Computed values

Ta3Nb4W2 in C2/m, no. 12 | DFT-r2SCAN | formation energy per atom 0.0 eV atom⁻¹
LaPdPb in P-62m, no. 189 | DFT-HSE06 (remark: doubtful: it includes the strain energy of another functional's geometry) | formation energy per atom -1.0 eV atom⁻¹
GaZr4N3 in P63/mmc | DFT-r2SCAN | formation energy per atom -1.6 eV atom⁻¹
CdTiO3 in Pmc21, no. 26 | r²SCANh | formation energy per atom -2.5 eV atom⁻¹; vs measured: CdTiO3 (hexagonal, R-3): formation enthalpy -1186.6 kJ/mol (298 K)